Calculated properties

DFT-r2SCAN run on amorphous Si62Ca22Al16 oxynitride with 59% N (remark: a learned potential made the glass) finished: static dielectric constant = 9.948
DFT-r2SCAN run on amorphous 47.1Ta₂O₅–19.1TiO₂–17.6ZrO₂–16.2SiO₂ (mol%) (remark: a learned potential made the glass) finished: static dielectric constant = 17.558
DFT-r2SCAN run on amorphous 67.5TiO₂–16.6Al₂O₃–15.9La₂O₃ (mol%) (remark: a learned potential made the glass) finished: static dielectric constant = 20.803
DFT-r2SCAN run on a-As₃₅Si₃₀S₂₃Te₁₂ (remark: a learned potential made the glass) finished: static dielectric constant = 11.729
DFT-r2SCAN run on amorphous Ti63Hf37 oxide (remark: a learned potential made the glass) finished: static dielectric constant = 24.501
DFT-r2SCAN run on amorphous 57.5Al₂O₃–42.5SiO₂ (mol%) (remark: a learned potential made the glass) finished: static dielectric constant = 7.145
DFT-r2SCAN run on amorphous In72Zn22W6 oxide (remark: a learned potential made the glass) finished: static dielectric constant = 16.492
DFT-r2SCAN run on amorphous 27.4Ga₂O₃–43MgO–20.7In₂O₃–8.9SnO₂ (mol%) (remark: a learned potential made the glass) finished: static dielectric constant = 12.884
DFT-r2SCAN run on amorphous 35B₂O₃–22Al₂O₃–37.4SiO₂–5.7P₂O₅ (mol%) (remark: a learned potential made the glass) finished: static dielectric constant = 4.416
DFT-r2SCAN run on amorphous 65.2HfO₂–24.3GeO₂–10.5Ta₂O₅ (mol%) (remark: a learned potential made the glass) finished: static dielectric constant = 16.160
DFT-r2SCAN run on amorphous Si0.75Ba0.25O0.65N0.73 (remark: a learned potential made the glass) finished: static dielectric constant = 9.822
r2SCAN+rVV10 run on a-Si₁₈Te₈₂ (remark: a learned potential made the glass) finished: static dielectric constant = 27.4